Computed values

CdSc4Zr [P4/mmm]; HISS; unit cell volume (Z = 1) 144.3 Å³; volume per atom 24.05 Å³
K2NaAlH6 [Fm-3m]; r2SCAN; unit cell volume 520.4 Å³; number of formula units Z 4; volume per atom 13.01 Å³